Calculated properties

Sc3CoGe3 in C2/m / r²SCAN / energy above hull: 4 meV/atom / cohesive energy: 4.87 eV/atom / states at Fermi level: 0.43 per eV per atom / unenhanced Sommerfeld coefficient: 7.14 mJ/(mol K²) / density: 5.56 g/cm³
tetragonal In2Ni9Tb in P4/mbm / r²SCAN / energy above hull: 6 meV/atom / states at Fermi level: 0.77 per eV per atom / unenhanced Sommerfeld coefficient: 21.7 mJ/(mol K²) / density: 9.48 g/cm³ / net moment without 4f moments: 0.00 μB per formula unit
cubic CuGaLaY in F-43m / r²SCAN / energy above hull: 86 meV/atom / cohesive energy: 4.09 eV/atom / states at Fermi level: 0.68 per eV per atom / unenhanced Sommerfeld coefficient: 6.36 mJ/(mol K²) / density: 6.23 g/cm³
Gd10Si8O3 in P6/mmm / r²SCAN / energy above hull: 86 meV/atom / cohesive energy: 5.55 eV/atom / states at Fermi level: 0.28 per eV per atom / unenhanced Sommerfeld coefficient: 13.7 mJ/(mol K²) / density: 7.21 g/cm³